Calculated properties

## MgCu7Y8O20 (#1)
harmonic phonons (r2SCAN+U, with PBEsol+U's Born charges) results
vibrational entropy at 298 K (r2SCAN+U): 749 J/(mol K)
harmonic lattice specific heat at T = 298 K at the r²SCAN+U level: 720 J/(mol K)
lowest phonon frequency at cell-doubling wave vectors (r2SCAN+U, negative if imaginary): 38 cm-1
r2SCAN+U top-to-bottom frequency ratio of the first phonon gap (1 if gapless): 1
r2SCAN+U maximum zone-center phonon frequency without the nonanalytic correction: 638 cm-1
lowest phonon frequency ω_min in r2SCAN+U (negative if imaginary, otherwise set to 0): 0 cm-1

## AlTiO5B (#14)
r2SCAN+U, harmonic results
vibrational entropy at 298 K (r2SCAN+U): 99.2 J/(mol K)
lowest phonon frequency at cell-doubling wave vectors (r2SCAN+U, negative if imaginary): 63 cm-1
r2SCAN+U top-to-bottom frequency ratio of the first phonon gap (1 if gapless): 1.07
r2SCAN+U maximum zone-center phonon frequency without the nonanalytic correction: 1262 cm-1
lowest phonon frequency ω_min in r2SCAN+U (negative if imaginary, otherwise set to 0): 0 cm-1
minimum Γ-point optical phonon frequency using r2SCAN with a Hubbard U correction (imaginary modes negative): 76 cm-1

## Ti4Ni15O24 (#164)
harmonic phonons (r2SCAN+U, with PBEsol+U's Born charges) results
vibrational entropy at 298 K (r2SCAN+U): 740 J/(mol K)
harmonic lattice specific heat at T = 298 K at the r²SCAN+U level: 817 J/(mol K)
lowest phonon frequency at cell-doubling wave vectors (r2SCAN+U, negative if imaginary): 41 cm-1
r2SCAN+U top-to-bottom frequency ratio of the first phonon gap (1 if gapless): 1.02
r2SCAN+U maximum zone-center phonon frequency without the nonanalytic correction: 792 cm-1
lowest phonon frequency ω_min in r2SCAN+U (negative if imaginary, otherwise set to 0): 0 cm-1

## Ca3V2Si3O12 (Ia-3d)
harmonic phonons (r2SCAN+U, with PBEsol+U's Born charges) results
vibrational entropy at 298 K (r2SCAN+U): 290 J/(mol K)
harmonic lattice specific heat at T = 298 K at the r²SCAN+U level: 342 J/(mol K)
lowest phonon frequency at cell-doubling wave vectors (r2SCAN+U, negative if imaginary): 110 cm-1
r2SCAN+U top-to-bottom frequency ratio of the first phonon gap (1 if gapless): 1.2
lowest phonon frequency ω_min in r2SCAN+U (negative if imaginary, otherwise set to 0): 0 cm-1
minimum Γ-point optical phonon frequency using r2SCAN with a Hubbard U correction (imaginary modes negative): 135 cm-1

## MnCd3O4 (#65)
r2SCAN+U, harmonic results
vibrational entropy at 298 K (r2SCAN+U): 218.4 J/(mol K)
lowest phonon frequency at cell-doubling wave vectors (r2SCAN+U, negative if imaginary): 71 cm-1
r2SCAN+U top-to-bottom frequency ratio of the first phonon gap (1 if gapless): 1
r2SCAN+U maximum zone-center phonon frequency without the nonanalytic correction: 486 cm-1
lowest phonon frequency ω_min in r2SCAN+U (negative if imaginary, otherwise set to 0): 0 cm-1
minimum Γ-point optical phonon frequency using r2SCAN with a Hubbard U correction (imaginary modes negative): 97 cm-1

## Ni4CuO5 (#63)
harmonic phonons (r2SCAN+U, with PBEsol+U's Born charges) results
vibrational entropy at 298 K (r2SCAN+U): 190 J/(mol K)
harmonic lattice specific heat at T = 298 K at the r²SCAN+U level: 201 J/(mol K)
lowest phonon frequency at cell-doubling wave vectors (r2SCAN+U, negative if imaginary): 12 cm-1
r2SCAN+U top-to-bottom frequency ratio of the first phonon gap (1 if gapless): 1
r2SCAN+U maximum zone-center phonon frequency without the nonanalytic correction: 580 cm-1
lowest phonon frequency ω_min in r2SCAN+U (negative if imaginary, otherwise set to 0): 0 cm-1